{"compound": "monoclinic Ti₄MoWNi₂Si₈", "space_group": "Cm, no. 8", "method": "DFT (PBEsol)", "volume of the conventional unit cell (32 atoms) [Å³]": 444.9}
{"compound": "rhombohedral Sn₂PSe₂", "space_group": "R3̄m, no. 166", "method": "rev-vdW-DF2", "cell volume (hexagonal axes) [Å³]": 368.3, "number of atoms in the cell": 15}
{"compound": "BaAs3", "space_group": "C2/m", "method": "HSE06 hybrid DFT", "unit-cell volume (Z = 4) [Å³]": 450.2, "volume per atom [Å³]": 28.14}
{"compound": "Zr2HfSiO8", "space_group": "I-4", "method": "DFT (PBE)", "volume of the unit cell (Z = 2) [Å³]": 261.0, "volume per atom [Å³]": 10.88}
{"compound": "trigonal ZnSiN₂", "space_group": "P3m1, no. 156", "method": "DFT-LDA", "unit-cell volume [Å³]": 40.84, "number of formula units Z": 1}
{"compound": "orthorhombic Cs(HF)(H₂PO₄)", "space_group": "Pbca, no. 61", "method": "r2SCAN meta-GGA", "cell volume V (80 atoms) [Å³]": 1105}
{"compound": "cubic InF₃", "space_group": "Pm3̄m, no. 221", "method": "DFT (PBE)", "cell volume V (4 atoms) [Å³]": 73.72}
{"compound": "trigonal Li₂BaSrAs₂", "space_group": "P3̄m1, no. 164", "method": "DFT (PBEsol)", "unit cell volume [Å³]": 148.0, "number of atoms in the cell": 6, "volume per atom [Å³]": 24.66}
{"compound": "orthorhombic InIO₄", "space_group": "Cmcm, no. 63", "method": "r²SCAN+rVV10", "unit cell volume [Å³]": 320.4, "number of formula units Z": 4, "volume per atom [Å³]": 13.35}
{"compound": "orthorhombic K₂CuSb", "space_group": "Cmcm, no. 63", "method": "r2SCAN meta-GGA", "unit cell volume [Å³]": 519.9, "number of atoms in the cell": 16, "volume per atom [Å³]": 32.49}
{"compound": "orthorhombic BeCu₂GeS₄", "space_group": "Fmm2, no. 42", "method": "HSE06 hybrid DFT", "unit cell volume (Z = 4) [Å³]": 553.6}
{"compound": "tetragonal La₂Bi₂O₄IBr₃", "space_group": "I4mm, no. 107", "method": "r²SCAN+D3(BJ)", "cell volume V [Å³]": 544.1, "number of atoms in the cell": 24, "volume per atom [Å³]": 22.67}
{"compound": "triclinic C₆H₁₀N₄O₄", "space_group": "P1̄, no. 2", "method": "r²SCAN+rVV10", "unit cell volume (Z = 2) [Å³]": 428.2}
{"compound": "hexagonal Mn₃Fe₃BP₂", "space_group": "P6̄2m, no. 189", "method": "r2SCAN meta-GGA", "cell volume (Z = 1) [Å³]": 98.01, "volume per atom [Å³]": 10.89}
{"compound": "trigonal VTa₄HfC₆", "space_group": "P3̄m1, no. 164", "method": "DFT (PBEsol)", "cell volume V (Z = 1) [Å³]": 129.4}
{"compound": "monoclinic Rb₃SmP₂S₈", "space_group": "P2₁, no. 4", "method": "r²SCAN+rVV10", "unit cell volume (28 atoms) [Å³]": 739.8}